- cubic Ag3PSe4 (P-43m), on the lattice of Ag3PS4: HSEsol computed E_gap 0.0 eV